Calculated properties

At the PBEsol, harmonic level, DyCuOSe in P4/nmm shows a maximum lattice vibrational frequency at the PBEsol level of 596 1/cm, a largest imaginary phonon frequency from PBEsol (shown as negative, 0 if none) of 0 1/cm, a lowest q = 0 optical phonon frequency ω calculated with PBEsol (imaginary frequencies given as negative) of 57 1/cm, a constant-volume heat capacity at 298 K (PBEsol, harmonic approximation) of 89.6 J/(mol K), a Cu-projected mean phonon frequency from PBEsol of 102 1/cm and a DFT-PBEsol per-axis ⟨u²⟩^(1/2) of Cu at T = 298 K of 0.135 angstrom. According to GGA-PBEsol, rock-salt LiCl in Fm-3m has a linear CTE α_avg (300 K) of 41.13 ×10⁻⁶ K⁻¹, an average Grüneisen parameter at 300 K of 1.863, a heat capacity at constant pressure (300 K) of 49.00 J/(mol K) and an entropy (298.15 K) of 57.28 J/(mol K). Measurements on it find a linear thermal expansion coefficient of 44 10⁻⁶/K (rocksalt, 293 K), a Grüneisen parameter of 1.82, a heat capacity of 47.99 J/(mol K) (298 K) and a standard entropy of 59.33 J/(mol K) (298.15 K).